DFT results

r2SCAN gives Sr2Rh4InAs3 (P-4m2) an interband contribution to ε2 at 0.5 eV of 61, an interband contribution to ε2 at 0.75 eV of 51, an interband contribution to ε2 at 1 eV of 31, an interband contribution to ε2 at 1.25 eV of 26, an interband contribution to ε2 at 1.5 eV of 21 and an interband contribution to ε2 at 2 eV of 14.

r2SCAN gives Mg5AuGa2 (Pbam) an interband contribution to ε2 at 3 eV of 7.9 and an interband contribution to ε2 at 5 eV of 2.0.

r2SCAN predicts that the Ti-Ir-Cu compound TiIrCu (Cmcm, no. 63) has an interband contribution to ε2 at 0.5 eV of 103, an interband contribution to ε2 at 0.75 eV of 51, an interband contribution to ε2 at 1 eV of 32, an interband contribution to ε2 at 1.25 eV of 24, an interband contribution to ε2 at 1.5 eV of 22 and an interband contribution to ε2 at 2 eV of 22.

r2SCAN predicts that the Pd-Cu-Au compound Pd3CuAu12 (P4/mmm, no. 123) has an interband contribution to ε2 at 0.5 eV of 24, an interband contribution to ε2 at 0.75 eV of 12, an interband contribution to ε2 at 1 eV of 11, an interband contribution to ε2 at 1.25 eV of 14, an interband contribution to ε2 at 1.5 eV of 14 and an interband contribution to ε2 at 2 eV of 11.

r2SCAN predicts that the Au-Zn-In compound Au4Zn3In (Pmma, no. 51) has an interband contribution to ε2 at 0.5 eV of 48, an interband contribution to ε2 at 0.75 eV of 28, an interband contribution to ε2 at 1 eV of 26, an interband contribution to ε2 at 1.25 eV of 27, an interband contribution to ε2 at 1.5 eV of 27 and an interband contribution to ε2 at 2 eV of 21.

r2SCAN predicts that the Ca-Pt-Au compound Ca8PtAu2 (C2/m, no. 12) has an interband contribution to ε2 at 0.5 eV of 66, an interband contribution to ε2 at 0.75 eV of 41, an interband contribution to ε2 at 1 eV of 27, an interband contribution to ε2 at 1.25 eV of 19, an interband contribution to ε2 at 1.5 eV of 16 and an interband contribution to ε2 at 2 eV of 8.3.

r2SCAN gives the cobalt palladium sulfide Co5PdS8 (F-43m, no. 216) an interband contribution to ε2 at 3 eV of 10 and an interband contribution to ε2 at 5 eV of 4.1.

r2SCAN predicts that the niobium molybdenum boride Nb2MoB2 (P4/mbm, no. 127) has an interband contribution to ε2 at 0.5 eV of 55, an interband contribution to ε2 at 0.75 eV of 51, an interband contribution to ε2 at 1 eV of 48, an interband contribution to ε2 at 1.25 eV of 39, an interband contribution to ε2 at 1.5 eV of 33 and an interband contribution to ε2 at 2 eV of 23.

r2SCAN gives the Sr-Cu-Al compound SrCu4Al4 (I4/m, no. 87) an interband contribution to ε2 at 3 eV of 14 and an interband contribution to ε2 at 5 eV of 5.3.

r2SCAN predicts that the hafnium cobalt phosphide HfCoP (Pnma, no. 62) has an interband contribution to ε2 at 3 eV of 16 and an interband contribution to ε2 at 5 eV of 9.9.

r2SCAN predicts that the Hf-Zr-Rh compound HfZr3Rh2 (P4mm, no. 99) has an interband contribution to ε2 at 3 eV of 16 and an interband contribution to ε2 at 5 eV of 10.

r2SCAN predicts that Sc2Cu2Zn15 (R-3m) has an interband contribution to ε2 at 0.5 eV of 142, an interband contribution to ε2 at 0.75 eV of 63, an interband contribution to ε2 at 1 eV of 34, an interband contribution to ε2 at 1.25 eV of 25, an interband contribution to ε2 at 1.5 eV of 20 and an interband contribution to ε2 at 2 eV of 18.

r2SCAN gives La3Ir4Zn4 (Immm) an interband contribution to ε2 at 0.5 eV of 52, an interband contribution to ε2 at 0.75 eV of 47, an interband contribution to ε2 at 1 eV of 38, an interband contribution to ε2 at 1.25 eV of 37, an interband contribution to ε2 at 1.5 eV of 36 and an interband contribution to ε2 at 2 eV of 29.

r2SCAN gives the titanium copper gallium carbide Ti4CuGaC2 (P-6m2, no. 187) an interband contribution to ε2 at 3 eV of 15 and an interband contribution to ε2 at 5 eV of 11.

r2SCAN predicts that L21 Ag2HoIn has an interband contribution to ε2 at 3 eV of 11 and an interband contribution to ε2 at 5 eV of 7.0.

r2SCAN predicts that the scandium silver germanide Sc2AgGe2 (P4/mbm, no. 127) has an interband contribution to ε2 at 3 eV of 11 and an interband contribution to ε2 at 5 eV of 9.4.

r2SCAN predicts that the zirconium rhodium silicide Zr4RhSi (I422, no. 97) has an interband contribution to ε2 at 3 eV of 14 and an interband contribution to ε2 at 5 eV of 9.9.

r2SCAN predicts that the Fe-Rh compound Fe4Rh (I4/mmm, no. 139) has an interband contribution to ε2 at 0.5 eV of 38, an interband contribution to ε2 at 0.75 eV of 33, an interband contribution to ε2 at 1 eV of 33, an interband contribution to ε2 at 1.25 eV of 28, an interband contribution to ε2 at 1.5 eV of 23 and an interband contribution to ε2 at 2 eV of 22.

r2SCAN predicts that the Mg-Pd-Au compound MgPd4Au (Cmmm, no. 65) has an interband contribution to ε2 at 0.5 eV of 79, an interband contribution to ε2 at 0.75 eV of 58, an interband contribution to ε2 at 1 eV of 37, an interband contribution to ε2 at 1.25 eV of 29, an interband contribution to ε2 at 1.5 eV of 24 and an interband contribution to ε2 at 2 eV of 17.

r2SCAN gives the iron cobalt indium carbide FeCo2InC (P4/mmm, no. 123) an interband contribution to ε2 at 0.5 eV of 14, an interband contribution to ε2 at 0.75 eV of 27, an interband contribution to ε2 at 1 eV of 29, an interband contribution to ε2 at 1.25 eV of 23, an interband contribution to ε2 at 1.5 eV of 21 and an interband contribution to ε2 at 2 eV of 19.

r2SCAN predicts that RhPt (I41/amd) has an interband contribution to ε2 at 0.5 eV of 166, an interband contribution to ε2 at 0.75 eV of 83, an interband contribution to ε2 at 1 eV of 58, an interband contribution to ε2 at 1.25 eV of 46, an interband contribution to ε2 at 1.5 eV of 38 and an interband contribution to ε2 at 2 eV of 25.

r2SCAN gives the La-Ru-Ir-Pt compound La6RuIr2Pt (R3, no. 146) an interband contribution to ε2 at 3 eV of 15 and an interband contribution to ε2 at 5 eV of 7.8.

r2SCAN gives the La-Co-Ga compound La2CoGa10 (I4/mmm, no. 139) an interband contribution to ε2 at 3 eV of 21 and an interband contribution to ε2 at 5 eV of 9.1.

r2SCAN gives the zirconium vanadium boride ZrVB4 (P6/mmm, no. 191) an interband contribution to ε2 at 0.5 eV of 16, an interband contribution to ε2 at 0.75 eV of 23, an interband contribution to ε2 at 1 eV of 34, an interband contribution to ε2 at 1.25 eV of 41, an interband contribution to ε2 at 1.5 eV of 27 and an interband contribution to ε2 at 2 eV of 14.

r2SCAN gives the yttrium iridium germanide Y4IrGe3 (Pmm2, no. 25) an interband contribution to ε2 at 3 eV of 13 and an interband contribution to ε2 at 5 eV of 8.6.

r2SCAN predicts that the Sc-Fe-Pt compound ScFePt2 (P4/mmm, no. 123) has an interband contribution to ε2 at 0.5 eV of 51, an interband contribution to ε2 at 0.75 eV of 39, an interband contribution to ε2 at 1 eV of 32, an interband contribution to ε2 at 1.25 eV of 23, an interband contribution to ε2 at 1.5 eV of 23 and an interband contribution to ε2 at 2 eV of 22.

r2SCAN gives Sc4RuCu (P4/mmm) an interband contribution to ε2 at 0.5 eV of 65, an interband contribution to ε2 at 0.75 eV of 54, an interband contribution to ε2 at 1 eV of 30, an interband contribution to ε2 at 1.25 eV of 27, an interband contribution to ε2 at 1.5 eV of 21 and an interband contribution to ε2 at 2 eV of 13.

r2SCAN predicts that the La-Cu-Au-Ga compound La2Cu3AuGa4 (P-4m2, no. 115) has an interband contribution to ε2 at 0.5 eV of 72, an interband contribution to ε2 at 0.75 eV of 40, an interband contribution to ε2 at 1 eV of 27, an interband contribution to ε2 at 1.25 eV of 21, an interband contribution to ε2 at 1.5 eV of 20 and an interband contribution to ε2 at 2 eV of 16.

r2SCAN predicts that Sc6As3P2Se (C2/m) has an interband contribution to ε2 at 0.5 eV of 0.72, an interband contribution to ε2 at 0.75 eV of 1.1, an interband contribution to ε2 at 1 eV of 3.5, an interband contribution to ε2 at 1.25 eV of 7.7, an interband contribution to ε2 at 1.5 eV of 9.4 and an interband contribution to ε2 at 2 eV of 11.

r2SCAN gives the Y-Au-Al compound YAu8Al2 (C2/m, no. 12) an interband contribution to ε2 at 3 eV of 9.7 and an interband contribution to ε2 at 5 eV of 5.7.

r2SCAN gives the Mg-Ag-Sn-Bi compound Mg2Ag7Sn2Bi (Cmmm, no. 65) an interband contribution to ε2 at 0.5 eV of 77, an interband contribution to ε2 at 0.75 eV of 54, an interband contribution to ε2 at 1 eV of 37, an interband contribution to ε2 at 1.25 eV of 25, an interband contribution to ε2 at 1.5 eV of 20 and an interband contribution to ε2 at 2 eV of 17.

r2SCAN predicts that ScRuSn (Cmcm) has an interband contribution to ε2 at 0.5 eV of 37, an interband contribution to ε2 at 0.75 eV of 23, an interband contribution to ε2 at 1 eV of 14, an interband contribution to ε2 at 1.25 eV of 19, an interband contribution to ε2 at 1.5 eV of 24 and an interband contribution to ε2 at 2 eV of 21.